First-principles data

crystal & space group & method & result \\
\hline
BiBaRbO$_4$ & No. 107 & DFT-r2SCAN & electron effective mass m$_n$* (density of states) 0.72 mₑ; effective density of states in the conduction band at 300 K 1.5e+19 cm^-3; energy separation between the two lowest conduction bands 3.91 eV; effective mass (holes) 4.6 mₑ; valence band DOS mass 11 mₑ; hole effective density of states (Nv) at 300 K 9e+20 cm^-3 \\
Na$_3$Yb$_2$B$_3$O$_9$ & No. 38 & DFT-r2SCAN & electron effective mass m$_n$* (density of states) 19 mₑ; effective density of states in the conduction band at 300 K 2.1e+21 cm^-3; splitting between the lowest CB and the next like-spin CB 0.03 eV; effective mass (holes) 3.4 mₑ; valence band DOS mass 3.6 mₑ; hole effective density of states (Nv) at 300 K 1.7e+20 cm^-3 \\
CoSO4 & Pmn21 & r2SCAN+U & electron effective mass m$_n$* (density of states) 17 mₑ; effective density of states in the conduction band at 300 K 1.7e+21 cm^-3; splitting between the lowest CB and the next like-spin CB 0.00 eV; effective mass (holes) 4.4 mₑ; valence band DOS mass 4.5 mₑ; hole effective density of states (Nv) at 300 K 2.4e+20 cm^-3 \\
GaFe$_4$Y$_3$O$_{12}$ & No. 122 & r2SCAN+U & electron effective mass m$_n$* (density of states) 1.1 mₑ; effective density of states in the conduction band at 300 K 2.7e+19 cm^-3; splitting between the lowest CB and the next like-spin CB 0.29 eV; separation between E$_c$↑ and E$_c$↓ 0.25 eV; effective mass (holes) 4.1 mₑ; valence band DOS mass 3.4 mₑ \\
TiPbLiF$_6$ & No. 9 & r2SCAN+U & electron effective mass m$_n$* (density of states) 9.1 mₑ; effective density of states in the conduction band at 300 K 6.9e+20 cm^-3; splitting between the lowest CB and the next like-spin CB 0.00 eV; separation between E$_c$↑ and E$_c$↓ 0.56 eV; valence band DOS mass 27 mₑ; hole effective density of states (Nv) at 300 K 3.6e+21 cm^-3 \\
Tl$_4$BrCl$_3$ & No. 47 & r2SCAN+rVV10 & electron effective mass m$_n$* (density of states) 0.28 mₑ; effective density of states in the conduction band at 300 K 3.7e+18 cm^-3; energy separation between the two lowest conduction bands 0.08 eV; effective mass (holes) 0.47 mₑ; valence band DOS mass 0.51 mₑ; hole effective density of states (Nv) at 300 K 9.1e+18 cm^-3 \\
Rb2NaRhF6 & Fm-3m & DFT-r2SCAN & electron effective mass m$_n$* (density of states) 4.8 mₑ; effective density of states in the conduction band at 300 K 2.7e+20 cm^-3; energy separation between the two lowest conduction bands 0.27 eV; effective mass (holes) 13 mₑ; valence band DOS mass 32 mₑ; hole effective density of states (Nv) at 300 K 4.6e+21 cm^-3 \\
Np$_2$ScTl$_3$Te$_6$ & No. 12 & r2SCAN+rVV10 & electron effective mass m$_n$* (density of states) 3.3 mₑ; effective density of states in the conduction band at 300 K 1.5e+20 cm^-3; splitting between the lowest CB and the next like-spin CB 0.00 eV; effective mass (holes) 0.35 mₑ; valence band DOS mass 0.36 mₑ; hole effective density of states (Nv) at 300 K 5.4e+18 cm^-3 \\
HfAg$_2$F$_6$ & No. 136 & DFT-r2SCAN & electron effective mass m$_n$* (density of states) 0.59 mₑ; effective density of states in the conduction band at 300 K 1.1e+19 cm^-3; energy separation between the two lowest conduction bands 1.12 eV; effective mass (holes) 12 mₑ; valence band DOS mass 10 mₑ; hole effective density of states (Nv) at 300 K 8.4e+20 cm^-3 \\
PbHF$_5$ & No. 15 & r2SCAN+rVV10 & electron effective mass m$_n$* (density of states) 0.72 mₑ; effective density of states in the conduction band at 300 K 1.5e+19 cm^-3; energy separation between the two lowest conduction bands 1.94 eV; effective mass (holes) 8.0 mₑ; valence band DOS mass 11 mₑ; hole effective density of states (Nv) at 300 K 8.6e+20 cm^-3 \\
AuRb$_6$H$_2$Cl$_3$ & No. 12 & r2SCAN+rVV10 & electron effective mass m$_n$* (density of states) 1.8 mₑ; effective density of states in the conduction band at 300 K 6.1e+19 cm^-3; energy separation between the two lowest conduction bands 0.23 eV; effective mass (holes) 12 mₑ; valence band DOS mass 17 mₑ; hole effective density of states (Nv) at 300 K 1.8e+21 cm^-3 \\
Ho$_2$PrK$_3$Te$_6$ & No. 12 & r2SCAN+rVV10 & electron effective mass m$_n$* (density of states) 1.4 mₑ; effective density of states in the conduction band at 300 K 4e+19 cm^-3; energy separation between the two lowest conduction bands 0.22 eV; effective mass (holes) 0.53 mₑ; valence band DOS mass 0.97 mₑ; hole effective density of states (Nv) at 300 K 2.4e+19 cm^-3 \\
Na$_3$SbO$_9$P$_2$ & No. 19 & DFT-r2SCAN & electron effective mass m$_n$* (density of states) 0.91 mₑ; effective density of states in the conduction band at 300 K 2.2e+19 cm^-3; energy separation between the two lowest conduction bands 0.13 eV; valence band DOS mass 26 mₑ; hole effective density of states (Nv) at 300 K 3.4e+21 cm^-3; energy separation between the two highest valence bands 0.00 eV \\
SnMnF$_6$ & No. 149 & r2SCAN+U & electron effective mass m$_n$* (density of states) 0.59 mₑ; effective density of states in the conduction band at 300 K 1.2e+19 cm^-3; splitting between the lowest CB and the next like-spin CB 1.23 eV; effective mass (holes) 26 mₑ; valence band DOS mass 17 mₑ; hole effective density of states (Nv) at 300 K 1.7e+21 cm^-3 \\
Ge3Te2Se & Pmmn & r2SCAN+rVV10 & electron effective mass m$_n$* (density of states) 0.67 mₑ; effective density of states in the conduction band at 300 K 1.4e+19 cm^-3; energy separation between the two lowest conduction bands 0.00 eV; effective mass (holes) 0.12 mₑ; valence band DOS mass 0.35 mₑ; hole effective density of states (Nv) at 300 K 5.3e+18 cm^-3 \\
LiFe(SeO4)2 & C2/m & r2SCAN+U & electron effective mass m$_n$* (density of states) 12 mₑ; effective density of states in the conduction band at 300 K 1e+21 cm^-3; splitting between the lowest CB and the next like-spin CB 0.13 eV; effective mass (holes) 3.3 mₑ; valence band DOS mass 4.9 mₑ; hole effective density of states (Nv) at 300 K 2.7e+20 cm^-3 \\
Rb4Mg3MnF12 & Im-3m & r2SCAN+U & electron effective mass m$_n$* (density of states) 0.32 mₑ; effective density of states in the conduction band at 300 K 4.5e+18 cm^-3; splitting between the lowest CB and the next like-spin CB 2.66 eV; separation between E$_c$↑ and E$_c$↓ 0.35 eV; valence band DOS mass 25 mₑ; hole effective density of states (Nv) at 300 K 3.1e+21 cm^-3 \\
CaGeIrO6 & P-31c & DFT-r2SCAN & electron effective mass m$_n$* (density of states) 2.4 mₑ; effective density of states in the conduction band at 300 K 9.2e+19 cm^-3; splitting between the lowest CB and the next like-spin CB 0.00 eV; effective mass (holes) 2.9 mₑ; valence band DOS mass 4.1 mₑ; hole effective density of states (Nv) at 300 K 2.1e+20 cm^-3 \\
NH4NiGa2(PO4)3·2H2O & C2/c & r2SCAN+U & electron effective mass m$_n$* (density of states) 17 mₑ; effective density of states in the conduction band at 300 K 1.7e+21 cm^-3; splitting between the lowest CB and the next like-spin CB 0.00 eV; separation between E$_c$↑ and E$_c$↓ 0.23 eV; effective mass (holes) 5.8 mₑ; valence band DOS mass 3.8 mₑ \\
U$_2$LiKS$_5$ & No. 140 & DFT-r2SCAN & electron effective mass m$_n$* (density of states) 5.5 mₑ; effective density of states in the conduction band at 300 K 3.2e+20 cm^-3; splitting between the lowest CB and the next like-spin CB 0.02 eV; effective mass (holes) 7.0 mₑ; valence band DOS mass 4.4 mₑ; hole effective density of states (Nv) at 300 K 2.3e+20 cm^-3 \\
Zn$_3$LaAs$_3$ & No. 148 & DFT-r2SCAN & electron effective mass m$_n$* (density of states) 2.5 mₑ; effective density of states in the conduction band at 300 K 9.6e+19 cm^-3; energy separation between the two lowest conduction bands 0.22 eV; effective mass (holes) 0.44 mₑ; valence band DOS mass 0.80 mₑ; hole effective density of states (Nv) at 300 K 1.8e+19 cm^-3 \\
Tl2MgPu3O12 & C2/m & DFT-r2SCAN & electron effective mass m$_n$* (density of states) 7.2 mₑ; effective density of states in the conduction band at 300 K 4.9e+20 cm^-3; splitting between the lowest CB and the next like-spin CB 0.05 eV; effective mass (holes) 7.1 mₑ; valence band DOS mass 8.5 mₑ; hole effective density of states (Nv) at 300 K 6.2e+20 cm^-3 \\
Ag$_3$YTe$_3$ & No. 148 & r2SCAN+rVV10 & electron effective mass m$_n$* (density of states) 0.40 mₑ; effective density of states in the conduction band at 300 K 6.3e+18 cm^-3; energy separation between the two lowest conduction bands 0.42 eV; effective mass (holes) 0.43 mₑ; valence band DOS mass 0.89 mₑ; hole effective density of states (Nv) at 300 K 2.1e+19 cm^-3 \\
In$_2$Tl$_3$KI$_6$ & No. 12 & r2SCAN+rVV10 & electron effective mass m$_n$* (density of states) 0.61 mₑ; effective density of states in the conduction band at 300 K 1.2e+19 cm^-3; energy separation between the two lowest conduction bands 0.52 eV; effective mass (holes) 0.56 mₑ; valence band DOS mass 0.74 mₑ; hole effective density of states (Nv) at 300 K 1.6e+19 cm^-3 \\